First-principles data

strained cells' levels (r²SCAN, without spin-orbit coupling) predicts that Cu2O in Pn-3m (temperature: 600, bands: hse06, carriers: holes, doping: 21) has a valence-band deformation potential of 3.6 eV.
strained cells' levels (r²SCAN, without spin-orbit coupling) predicts that tetragonal Ag2ZnSnTe4 in I-4, tetragonal has a valence-band deformation potential of 3.0 eV.
strained cells' levels (r²SCAN, without spin-orbit coupling) predicts that triclinic NaAlSn4Ge in P1, triclinic (temperature: 900, bands: hse06, carriers: holes, doping: 19) has a valence-band deformation potential of 2.1 eV.
strained cells' levels (r²SCAN, without spin-orbit coupling) predicts that tetragonal AgCuInGaTe4 in I-4, tetragonal (temperature: 900, bands: hse06, carriers: holes, doping: 19) has a valence-band deformation potential of 2.5 eV.
strained cells' levels (r²SCAN, without spin-orbit coupling) gives trigonal In4Ga3N7 in P31, trigonal (temperature: 600, bands: hse06, carriers: holes, doping: 19) a valence-band deformation potential of 1.6 eV.
strained cells' levels (r²SCAN, without spin-orbit coupling) gives tetragonal Ag3AuIn2Ga2Te8 in P-4, tetragonal (temperature: 900, bands: hse06, carriers: holes, doping: 19) a valence-band deformation potential of 2.7 eV.
strained cells' levels (r²SCAN, without spin-orbit coupling) predicts that cubic La3Cu3Bi2Sb2 in I213, cubic (temperature: 300, bands: hse06, carriers: holes, doping: 19) has a valence-band deformation potential of 1.4 eV.
strained cells' levels (r²SCAN, without spin-orbit coupling) gives rhombohedral Bi2SnSe4 in R-3m, rhombohedral a valence-band deformation potential of 5.3 eV.
strained cells' levels (r²SCAN, without spin-orbit coupling) gives AgGaGeS4 in P1 a valence-band deformation potential of 1.9 eV.
strained cells' levels (r²SCAN, without spin-orbit coupling) gives tetragonal Ba4As2Se in I-42d, tetragonal (temperature: 600, bands: hse06, carriers: holes, doping: 19) a valence-band deformation potential of 1.4 eV.